{"compound": "Li(110)/PtIn₂(111) interface", "method": "r2SCAN+rVV10", "interfacial work of separation [J m-2]": 1.94, "shortest interfacial contact distance [Å]": 2.56, "contact potential V_c [eV]": -1.08}
{"compound": "R-3m RbDyO2(0001) on Pnnm FeAs2(001)", "method": "r2SCAN+rVV10", "interfacial work of separation [J m-2]": 0.40, "shortest interfacial contact distance [Å]": 3.54, "dipole potential step across the interface [eV]": -3.16}
{"compound": "Pt₂Ge(101̄0)/Ag₂ZnSiO₄(010) interface", "method": "r2SCAN+rVV10", "remark": "this method failed a lab check: work of separation", "interfacial work of separation [J m-2]": 1.71}
{"compound": "Ca₂GeO₄(100)/La₂SiO₅(100) interface", "method": "r2SCAN+rVV10", "interfacial work of separation [J m-2]": 1.14, "shortest interfacial contact distance [Å]": 2.31, "dipole potential step across the interface [eV]": -0.699}
{"compound": "Li₂S(110)/Pb₂ZrTiO₆(110) [perovskite (100)] interface", "method": "r2SCAN+rVV10", "interfacial work of separation [J m-2]": 0.907, "shortest interfacial contact distance [Å]": 1.95, "dipole potential step across the interface [eV]": 0.699}
{"compound": "AgGaTe₂(101)/CuInO₂(011̄2) interface", "method": "r2SCAN+rVV10", "interfacial work of separation [J m-2]": 0.57, "shortest interfacial contact distance [Å]": 1.92, "dipole potential step across the interface [eV]": 0.09}
{"compound": "Ni₃N(101̄1)/Hf₃Al₃C₅(0001) interface", "method": "r2SCAN+rVV10", "interfacial work of separation [J m-2]": 4.33, "shortest interfacial contact distance [Å]": 2.04, "contact potential V_c [eV]": 1.33}
{"compound": "Fd-3m YRh2(111) on P4/mcc NbTe4(111)", "method": "r2SCAN+rVV10", "interfacial work of separation [J m-2]": 2.56, "shortest interfacial contact distance [Å]": 2.57, "contact potential V_c [eV]": -2.06}
{"compound": "CdSiAs₂(110)/LaScO₃(100) interface", "method": "r2SCAN+rVV10", "interfacial work of separation [J m-2]": 1.44, "shortest interfacial contact distance [Å]": 1.67, "dipole potential step across the interface [eV]": 1.41}
{"compound": "P-62m CaP(10-10) on P31c Si3N4(10-10)", "method": "r2SCAN+rVV10", "interfacial work of separation [J m-2]": 2.74, "shortest interfacial contact distance [Å]": 2.18, "dipole potential step across the interface [eV]": -1.81}
{"compound": "ZrN(100)/ZnSiN₂(010) interface", "method": "r2SCAN+rVV10", "remark": "this method failed a lab check: work of separation", "interfacial work of separation [J m-2]": 1.74}
{"compound": "Cu(110)/Bi₁₂GeO₂₀(110) interface", "method": "r2SCAN+rVV10", "remark": "this method failed a lab check: work of separation", "interfacial work of separation [J m-2]": 1.08}
{"compound": "I41/a SrMoO4(001) on Pbca PdS2(001)", "method": "r2SCAN+rVV10", "interfacial work of separation [J m-2]": 0.458, "shortest interfacial contact distance [Å]": 2.77, "dipole potential step across the interface [eV]": -0.00415}
{"compound": "I4/m Nb5Te4(100) on Ia-3 Lu2O3(110)", "method": "r2SCAN+rVV10", "remark": "this method failed a lab check: work of separation", "interfacial work of separation [J m-2]": 0.48}
{"compound": "α-W(111)/In(101) interface", "method": "r2SCAN+rVV10", "interfacial work of separation [J m-2]": 3.13, "shortest interfacial contact distance [Å]": 2.83, "contact potential V_c [eV]": 0.275}
{"compound": "Nb₃S₄(101̄0)/Ti₅Si₄(001) interface", "method": "r2SCAN+rVV10", "interfacial work of separation [J m-2]": 1.94, "shortest interfacial contact distance [Å]": 2.33, "contact potential V_c [eV]": 0.04}
{"compound": "CoSi₂(111)/trigonal Si₃N₄(101̄0) interface", "method": "r2SCAN+rVV10", "remark": "this method failed a lab check: work of separation", "interfacial work of separation [J m-2]": 2.25}
{"compound": "BaNb₂O₆(021)/GaAs(100) interface", "method": "r2SCAN+rVV10", "interfacial work of separation [J m-2]": 0.525, "shortest interfacial contact distance [Å]": 1.91, "dipole potential step across the interface [eV]": -1.95}
{"compound": "In(101)/Si-ended CoSi(111) (FeSi type)", "method": "r2SCAN+rVV10", "interfacial work of separation [J m-2]": 2.21, "work of adhesion (lesser of the work of separation and twice the metal surface energy) [J m-2]": 1.03, "Young's contact angle [degrees]": 0, "interfacial distance [Å]": 1.50}
{"compound": "TiB(210)/WC(101̄0) interface, lattice match 3", "method": "r2SCAN+rVV10", "interfacial work of separation [J m-2]": 4.68, "shortest interfacial contact distance [Å]": 1.59, "contact potential V_c [eV]": -1.21}
{"compound": "BaO₂(001)/InP(100) interface", "method": "r2SCAN+rVV10", "interfacial work of separation [J m-2]": 0.48, "shortest interfacial contact distance [Å]": 2.43, "dipole potential step across the interface [eV]": -0.98}
{"compound": "Na₂Se(111)/Mg₂Sn(111) interface", "method": "r2SCAN+rVV10", "interfacial work of separation [J m-2]": 0.876, "shortest interfacial contact distance [Å]": 2.69, "dipole potential step across the interface [eV]": -1.65}
{"compound": "Sb(0001)/V₈N(100) interface", "method": "r2SCAN+rVV10", "interfacial work of separation [J m-2]": 2.57, "shortest interfacial contact distance [Å]": 2.58, "contact potential V_c [eV]": -0.68}
{"compound": "I-42d SiO2(110) on P63mc InN(10-10)", "method": "r2SCAN+rVV10", "interfacial work of separation [J m-2]": 1.54, "shortest interfacial contact distance [Å]": 1.72, "dipole potential step across the interface [eV]": 0.346}
{"compound": "ZrSiO₄(110)/ZnSnF₆(112̄0) interface", "method": "r2SCAN+rVV10", "interfacial work of separation [J m-2]": 1.05, "shortest interfacial contact distance [Å]": 1.94, "dipole potential step across the interface [eV]": -1.08}
{"compound": "P4/mmm MnPd(110) on P-4m2 HgCdTe2(100) [zincblende (110)]", "method": "r2SCAN+rVV10", "remark": "this method failed a lab check: work of separation", "interfacial work of separation [J m-2]": 1.55}
{"compound": "InSe(0001) [P6̄m2]/CaZn₂P₂(0001) interface", "method": "r2SCAN+rVV10", "interfacial work of separation [J m-2]": 0.450, "shortest interfacial contact distance [Å]": 2.77, "dipole potential step across the interface [eV]": -0.503}
{"compound": "InGaO₃(101̄0)/KHoS₂(0001) interface", "method": "r2SCAN+rVV10", "interfacial work of separation [J m-2]": 0.325, "shortest interfacial contact distance [Å]": 2.85, "dipole potential step across the interface [eV]": 2.27}
{"compound": "SiC₂N₄(110)/Ca₃SnO(110) interface", "method": "r2SCAN+rVV10", "interfacial work of separation [J m-2]": 1.24, "shortest interfacial contact distance [Å]": 2.42}
{"compound": "Pd(111) on CaSnO3(001) (orthorhombic perovskite structure)", "method": "r2SCAN+rVV10", "remark": "this method failed a lab check: a work of adhesion's change between two substrates", "interfacial work of separation [J m-2]": 1.56, "work of adhesion (lesser of the work of separation and twice the metal surface energy) [J m-2]": 1.56, "Young's contact angle [degrees]": 100}
{"compound": "NdScO₃(100)/SrTiO₃(110) interface", "method": "r2SCAN+rVV10", "interfacial work of separation [J m-2]": 2.94, "shortest interfacial contact distance [Å]": 1.98, "dipole potential step across the interface [eV]": -0.284}
{"compound": "SrF₂(111)/SrY₂O₄(001) interface", "method": "r2SCAN+rVV10", "interfacial work of separation [J m-2]": 0.871, "shortest interfacial contact distance [Å]": 2.39, "dipole potential step across the interface [eV]": -0.0234}